Simulation summary

tetragonal SrMoO4; r²SCAN; density: 4.69 g/cm³; energy above competing phases: -256 meV/atom; cohesive energy: 5.90 eV/atom [observed: density = 4.662 g/cm³ (scheelite)]